formula & space group & method & result \\
\hline
Co2BC3 & Fmmm & PBEsol+DMFT & coefficient of the T-linear term in the electronic heat capacity 14.082 mJ/(mol K²) \\
Sc2V4O9 & P2/c & r2SCAN+U & heat capacity at constant volume (50 K) 18 J/(mol K); heat capacity at constant volume (100 K) 86 J/(mol K); heat capacity at constant volume (200 K) 214 J/(mol K); heat capacity at constant volume (298 K) 282 J/(mol K); heat capacity at constant volume (600 K) 346 J/(mol K); heat capacity at constant volume (1000 K) 364 J/(mol K) \\
KInP2O7 & P21/c & DFT-r2SCAN & heat capacity at constant volume (50 K) 41 J/(mol K); heat capacity at constant volume (100 K) 88 J/(mol K); heat capacity at constant volume (200 K) 147 J/(mol K); heat capacity at constant volume (298 K) 184 J/(mol K); heat capacity at constant volume (600 K) 238 J/(mol K); heat capacity at constant volume (1000 K) 260 J/(mol K) \\
MgCo4P12O36 & P1 & r2SCAN+U & energy above the ground-state hull 23 meV/atom; electronic density of states at the Fermi level N(EF) 0.27 per eV per atom; unrenormalised electronic heat capacity coefficient 33.4 mJ/(mol K²); density ρ 3.27 g/cm^3 \\